* monoclinic Na<sub>2</sub>LuSbTe<sub>4</sub> (No. 10): r²SCAN+D3 volume of the conventional unit cell (Z = 1) 243.6 Å³, volume per atom 30.45 Å³
* rhombohedral MoSeTe (No. 160): vdW-DF-cx volume of the conventional unit cell (hexagonal axes, 9 atoms) 199.7 Å³
* monoclinic ScAl<sub>2</sub>GaO<sub>6</sub> (No. 8): MACE-MPA-0 (machine-learned potential) volume of the conventional unit cell 203.9 Å³, number of formula units Z 2
* cubic Cs<sub>2</sub>PbGeBr<sub>6</sub> (No. 225): r²SCAN+rVV10 volume of the conventional unit cell 1468 Å³, number of atoms in the cell 40
* monoclinic La<sub>2</sub>YFe<sub>2</sub>RuSi<sub>6</sub> (No. 12): PET-OMat-S (machine-learned potential) volume of the conventional unit cell 434.5 Å³, number of formula units Z 2
* orthorhombic Cs<sub>3</sub>Br<sub>2</sub>Cl (No. 63): PET-OMAD-S (machine-learned potential) volume of the conventional unit cell 1064 Å³, number of formula units Z 4
* cubic La<sub>4</sub>AsP<sub>3</sub> (No. 221): r²SCAN+rVV10 volume of the conventional unit cell 225.0 Å³, number of formula units Z 1, volume per atom 28.13 Å³
* orthorhombic MgPtPd<sub>4</sub> (No. 65): EAM (force field) volume of the conventional unit cell (Z = 2) 186.0 Å³
* defect stannite HgIn<sub>2</sub>Te<sub>4</sub>: r²SCAN volume of the conventional unit cell 504.0 Å³, number of atoms in the cell 14, volume per atom 36.00 Å³
* tetragonal Ti<sub>3</sub>Se<sub>2</sub> (No. 139): DFT-LDA volume of the conventional unit cell (10 atoms) 177.3 Å³
* NbSiP (P4/nmm): AM05 volume of the conventional unit cell 88.91 Å³, number of atoms in the cell 6
* tetragonal BeCdGe<sub>2</sub>As<sub>4</sub> (No. 82): r²SCANh volume of the conventional unit cell 356.3 Å³, number of atoms in the cell 16
* tetragonal Zr<sub>4</sub>Ag<sub>3</sub>In (No. 123): GGA-PBEsol volume of the conventional unit cell 156.2 Å³, number of formula units Z 1, volume per atom 19.52 Å³
* orthorhombic ScVO<sub>4</sub> (No. 63): r²SCAN+U volume of the conventional unit cell 312.5 Å³, number of formula units Z 4
* orthorhombic LaIrGa<sub>2</sub> (No. 63): BEEF-vdW volume of the conventional unit cell 343.2 Å³, number of atoms in the cell 16
* trigonal B<sub>4</sub>P<sub>3</sub>Sb (No. 156): HSE12s volume of the conventional unit cell 104.2 Å³, number of formula units Z 1
* tetragonal Hf<sub>2</sub>Co (No. 140): HSE volume of the conventional unit cell (12 atoms) 215.2 Å³, volume per atom 17.94 Å³
* behoite (Be(OH)<sub>2</sub>): r²SCAN+rVV10 volume of the conventional unit cell 143.0 Å³, number of atoms in the cell 20, volume per atom 7.150 Å³
* hexagonal BaCuGa (No. 187): r²SCAN volume of the conventional unit cell 80.43 Å³, number of atoms in the cell 3
* orthorhombic Li<sub>3</sub>CrN<sub>3</sub> (No. 20): r²SCAN volume of the conventional unit cell 277.8 Å³, number of atoms in the cell 28
* monoclinic Ba<sub>6</sub>BiP<sub>3</sub> (No. 11): r²SCAN+rVV10 volume of the conventional unit cell (20 atoms) 803.0 Å³, volume per atom 40.15 Å³
* monoclinic Mg<sub>2</sub>RuIrZn<sub>2</sub> (No. 6): PET-OMat-S (machine-learned potential) volume of the conventional unit cell 90.53 Å³, number of formula units Z 1
* trigonal Pb<sub>2</sub>SeCTe<sub>5</sub> (No. 156): rVV10 volume of the conventional unit cell (Z = 1) 272.1 Å³
* monoclinic Cd<sub>3</sub>Se<sub>2</sub>Te (No. 10): GGA-PBEsol volume of the conventional unit cell 288.6 Å³, number of atoms in the cell 12, volume per atom 24.05 Å³